Simulation summary

Formula, Symmetry, Method, Undoped Seebeck coefficient (900 K) [μV/K]
MgSiAsP, "Cc, No. 9", r2SCAN+SOC, -386